Simulation summary

Sr2Rh4PdSn3 (space group P-4m2) by r2SCAN meta-GGA → cell volume (Z = 1) 214.2 Å³, volume per atom 21.42 Å³